Calculated properties

formula & space group & system & method & remark & result \\
\hline
cubic Cu4MgLi7Si4 & No. 215 & - & r2SCAN & - & density 3.63 g/cm³; energy above competing phases 4 meV/atom; cohesive energy 3.21 eV/atom; states at Fermi level 0.24 per eV per atom \\
tetragonal Ag5ClF4 & No. 87 & - & r2SCAN & - & volume 15.9 Å³/atom \\
cubic CoIrMnGe & No. 216 & at 3 GPa & HSE06 & - & density of states within about 0.2 eV of the Fermi level 0.230 states/eV per atom; spin polarisation near the Fermi level 47.08 %; largest spin moment on one atom 3.836 μB \\
Zr2Be17 & R-3m & electrons & r2SCAN + spin-orbit coupling & The undoped crystal's own electrons and holes change the coefficient by 10 μV/K or more up to 10²¹ per cm³ at 300 K, up to 10²¹ at 600 K and up to 10²¹ at 900 K, and the second set's often at heavier doping and lower temperature too. Those values, of which some even have their sign reversed, hang on the overlap, and on giving electrons and holes the same relaxation time & highest power factor over relaxation time (300 K) 0.039 ×10¹⁰ W/(m K² s) \\